Simulation summary

Formula	Space group	Case	Functional	Energy of formation [eV per atom]
BaRh2O4	Pmmn	-	DFT-r2SCAN	-1.57
CdP2	P63/mmc	no spin	optB86b-vdW	0.08